Computed values

[HSE06] orthorhombic Rb2PtAs2 in Cmcm: computed direct gap Eg^dir = 1.20 eV
[r2SCAN+rVV10] monoclinic K2GeTe4 in P21/c: computed direct gap Eg^dir = 1.39 eV, computed band-gap energy (incl. SOC) = 1.23 eV
[HSE06] monoclinic Ba2SnTe2S2 in P21/m: computed direct gap Eg^dir = 1.74 eV, computed band-gap energy (incl. SOC) = 1.30 eV, computed lowest direct bandgap including spin-orbit interaction = 1.63 eV
[HSE06] monoclinic GaZrBr5 in C2/c: computed direct gap Eg^dir = 2.62 eV, computed band-gap energy (incl. SOC) = 2.60 eV
[r2SCAN+rVV10] hexagonal NpHCl2 in P63/mmc: computed direct gap Eg^dir = 1.73 eV, computed band-gap energy (incl. SOC) = 1.52 eV
[GW (G0W0@r2SCAN)] tetragonal Be5Te3Se2 in I-4m2: computed direct gap Eg^dir = 3.33 eV, quasiparticle weight at the valence band maximum = 0.81, quasiparticle residue at the bottom of the conduction band = 0.82, computed band-gap energy (incl. SOC) = 3.02 eV, computed lowest direct bandgap including spin-orbit interaction = 3.06 eV
[HSE06] triclinic Li3MnFe2(BO3)3 in P1: computed direct gap Eg^dir = 3.58 eV
[r2SCAN+U] Fe(SO4)2 in P1: computed direct gap Eg^dir = 0.17 eV
[HSE06] AgSn4(PO4)6 in P-1: computed direct gap Eg^dir = 1.27 eV, computed band-gap energy (incl. SOC) = 1.20 eV
[r2SCAN] NdDy3S6 in P21/m (remark: 4f levels left out): computed direct gap Eg^dir = 1.33 eV
[GW (G0W0@HSE06)] monoclinic CdSnSbP in Cc: computed direct gap Eg^dir = 0.66 eV, quasiparticle weight at the valence band maximum = 0.76, quasiparticle residue at the bottom of the conduction band = 0.77, computed band-gap energy (incl. SOC) = 0.61 eV, computed lowest direct bandgap including spin-orbit interaction = 0.61 eV
[GW (G0W0@r2SCAN)] tetragonal AgInSiS4 in I-4: computed direct gap Eg^dir = 3.52 eV, quasiparticle weight at the valence band maximum = 0.76, quasiparticle residue at the bottom of the conduction band = 0.80, computed band-gap energy (incl. SOC) = 3.19 eV, computed lowest direct bandgap including spin-orbit interaction = 3.50 eV